Calculated properties

zirconium-iridium-copper-tantalum glass (36 at.% Zr, 26 at.% Ir, 21 at.% Cu and 17 at.% Ta) was studied in r2SCAN (remark: a learned potential made the glass), where its DC electrical resistivity at 300 K in the Kubo–Greenwood formalism equals 175 uOhm cm.